Simulation summary

[r²SCAN] Ba1 O6 Sr2 Te1 [No. 14]: magnetic moment = 0.00 μB/formula unit
[r²SCAN] Co1 Ni2 [No. 12]: net magnetic moment = 3.25 μB per formula unit
[optB88-vdW] B1 Se1 [No. 160]: total magnetic moment = 0.00 μB per formula unit
[r²SCAN] Ge1 Sc1 Tb1 [No. 139] (remark: 4f moments left out): magnetic moment = 0.9 μB/formula unit
[r²SCAN] Ba1 O1 S1 Zn1 [No. 63]: magnetic moment per formula unit = 0.00 μB
[r²SCAN] Fe3 Ge4 Ni17 [No. 189]: magnetic moment per formula unit = 15.45 μB
[r²SCAN] Al2 Co2 Ni1 Ru3 [No. 123] (remark: another spin order may be lower): magnetic moment = 7.57 μB/formula unit
[r²SCAN] Ba2 In2 Mg3 [No. 12]: magnetic moment per formula unit = 0.38 μB
[AM05] Ni7 W1 [No. 225]: total magnetic moment per formula unit = 0.01 μB
[r²SCAN] Cd8 Li3 S12 V1 [No. 81]: net magnetisation = 0.00 μB per formula unit
[PBE] Co8 Mo2 Ni1 Ta1 [No. 25] (remark: another spin order may be lower): magnetic moment = 2.39 μB/formula unit
[r²SCAN] Ir2 W1 [No. 63]: magnetic moment = 0.00 μB/formula unit
[r2SCAN+rVV10] Mg2 S1 Se1 [No. 160]: total magnetic moment = 0.00 μB/formula unit
[r2SCAN+rVV10] As2 Hf1 Pd7 [No. 139]: total spin moment per formula unit = 0.00 μB
[r²SCAN] Ge6 Mn6 Zr1 [No. 71]: total magnetic moment = 13.62 μB/formula unit
[r2SCAN+rVV10] Be3 Ge2 Mg1 O8 [No. 143]: net magnetisation = 0.00 μB per formula unit